Crystal  Space group  Theory  Energy above hull [meV/atom]  Cohesive energy [eV/atom]  States at Fermi level [per eV per atom]  Unenhanced Sommerfeld coefficient [mJ/(mol K²)]  Density [g/cm³]
orthorhombic TiV2B  Cmcm, No. 63  r²SCAN  96  5.46  0.84  7.88  5.47